compound	space group	theory	K0 [GPa]
In1 N1 V2	R-3m	GGA-PBEsol	170